Calculated properties

formula & symmetry & system & theory & remark & result \\
\hline
monoclinic Rb$_{2}$KInF$_{6}$ & - & negative charge carriers (e⁻) & r2SCAN+SOC & - & max. power factor/τ (T = 300 K) 3.2 ×10¹⁰ W/(m K² s); max. power factor/τ (T = 600 K) 8.7 ×10¹⁰ W/(m K² s); max. power factor/τ (T = 900 K) 16 ×10¹⁰ W/(m K² s) \\
orthorhombic calcium difluoride & - & negative charge carriers (e⁻) & r2SCAN+SOC & - & maximum power factor divided by relaxation time at 300 K with a Seebeck coefficient magnitude of at least 100 μV/K 6.3 ×10¹⁰ W/(m K² s) \\
SrP$_{2}$ & P2$_{1}$/c & negative charge carriers (e⁻) & r2SCAN+SOC & The undoped crystal's own electrons and holes change the coefficient by 10 μV/K or more up to 10¹⁸ per cm³ at 900 K, and the second set's often at heavier doping and lower temperature too. Those values hang on the gap, and on giving electrons and holes the same relaxation time. r2SCAN usually makes a gap too narrow. HSE06 gives these bands a gap of 1.44 eV & maximum power factor divided by relaxation time at 300 K with a Seebeck coefficient magnitude of at least 100 μV/K 3.7 ×10¹⁰ W/(m K² s); maximum power factor divided by relaxation time at 600 K with a Seebeck coefficient magnitude of at least 100 μV/K 17 ×10¹⁰ W/(m K² s) \\
cubic perovskite BZO & - & mobile holes (h⁺) & HSE06+SOC & - & max. power factor/τ (T = 300 K) 35 ×10¹⁰ W/(m K² s); max. power factor/τ (T = 600 K) 67 ×10¹⁰ W/(m K² s); max. power factor/τ (T = 900 K) 92 ×10¹⁰ W/(m K² s) \\
AgInTeSe & I2$_{1}$2$_{1}$2$_{1}$ & mobile holes (h⁺) & r2SCAN+SOC & The undoped crystal's own electrons and holes change the coefficient by 10 μV/K or more up to 10¹⁸ per cm³ at 600 K and up to 10¹⁹ at 900 K, and the second set's often at heavier doping and lower temperature too. Those values, of which some even have their sign reversed, hang on the gap, and on giving electrons and holes the same relaxation time. r2SCAN usually makes a gap too narrow. HSE06 gives these bands a gap of 0.81 eV & max. power factor/τ (T = 300 K) 5.9 ×10¹⁰ W/(m K² s); max. power factor/τ (T = 600 K) 18 ×10¹⁰ W/(m K² s); max. power factor/τ (T = 900 K) 33 ×10¹⁰ W/(m K² s) \\
trirutile-type lithium hexafluorogermanate & - & negative charge carriers (e⁻) & HSE06+SOC & - & max. power factor/τ (T = 600 K) 10 ×10¹⁰ W/(m K² s); max. power factor/τ (T = 900 K) 17 ×10¹⁰ W/(m K² s) \\
Ba$_{2}$Sc$_{2}$O$_{5}$ & P4/mmm & negative charge carriers (e⁻) & r2SCAN+SOC & - & max. power factor/τ (T = 300 K) 3.5 ×10¹⁰ W/(m K² s); max. power factor/τ (T = 600 K) 9.6 ×10¹⁰ W/(m K² s); max. power factor/τ (T = 900 K) 17 ×10¹⁰ W/(m K² s) \\
TeSe$_{2}$ & P-3m1 & negative charge carriers (e⁻) & r2SCAN+SOC & The undoped crystal's own electrons and holes change the coefficient by 10 μV/K or more up to 10¹⁸ per cm³ at 300 K, up to 10¹⁹ at 600 K and up to 10²⁰ at 900 K, and the second set's often at heavier doping and lower temperature too. Those values, of which some even have their sign reversed, hang on the gap, and on giving electrons and holes the same relaxation time. r2SCAN usually makes a gap too narrow. HSE06 gives these bands a gap of 0.15 eV & maximum power factor divided by relaxation time at 600 K with a Seebeck coefficient magnitude of at least 100 μV/K 11 ×10¹⁰ W/(m K² s) \\
SrAu$_{2}$GeSe$_{4}$ & I222 & negative charge carriers (e⁻) & HSE06+SOC & - & maximum power factor divided by relaxation time at 300 K with a Seebeck coefficient magnitude of at least 100 μV/K 4.6 ×10¹⁰ W/(m K² s); maximum power factor divided by relaxation time at 600 K with a Seebeck coefficient magnitude of at least 100 μV/K 14 ×10¹⁰ W/(m K² s) \\
Ba2Ga2SiO7 & P21 & electrons & HSE06+SOC & - & max. power factor/τ (T = 300 K) 2.7 ×10¹⁰ W/(m K² s); max. power factor/τ (T = 600 K) 7.3 ×10¹⁰ W/(m K² s); max. power factor/τ (T = 900 K) 13 ×10¹⁰ W/(m K² s) \\
BaSn$_{3}$O$_{4}$ & P-62c & mobile holes (h⁺) & HSE06+SOC & - & max. power factor/τ (T = 300 K) 8.4 ×10¹⁰ W/(m K² s); max. power factor/τ (T = 600 K) 20 ×10¹⁰ W/(m K² s); max. power factor/τ (T = 900 K) 28 ×10¹⁰ W/(m K² s) \\
SrCl2·6H2O & P321 & holes & r2SCAN+SOC & - & max. power factor/τ (T = 300 K) 12 ×10¹⁰ W/(m K² s); max. power factor/τ (T = 600 K) 17 ×10¹⁰ W/(m K² s); max. power factor/τ (T = 900 K) 17 ×10¹⁰ W/(m K² s) \\
strontium hydride chloride & P4/nmm & negative charge carriers (e⁻) & HSE06+SOC & - & maximum power factor divided by relaxation time at 900 K with a Seebeck coefficient magnitude of at least 100 μV/K 16 ×10¹⁰ W/(m K² s) \\
RbInTe$_{2}$ & I4/mcm & mobile holes (h⁺) & HSE06+SOC & - & max. power factor/τ (T = 300 K) 7.7 ×10¹⁰ W/(m K² s); max. power factor/τ (T = 600 K) 22 ×10¹⁰ W/(m K² s); max. power factor/τ (T = 900 K) 33 ×10¹⁰ W/(m K² s) \\
rhodium sulphate & R-3 & mobile holes (h⁺) & HSE06+SOC & The holes are so heavy that they may hop rather than move in bands, which the calculation assumes & max. power factor/τ (T = 300 K) 4.7 ×10¹⁰ W/(m K² s); max. power factor/τ (T = 600 K) 5.3 ×10¹⁰ W/(m K² s); max. power factor/τ (T = 900 K) 5.6 ×10¹⁰ W/(m K² s) \\
melilite-type Ba$_{2}$MgGe$_{2}$O$_{7}$ & - & mobile holes (h⁺) & HSE06+SOC & The holes are so heavy that they may hop rather than move in bands, which the calculation assumes & max. power factor/τ (T = 300 K) 7.2 ×10¹⁰ W/(m K² s) \\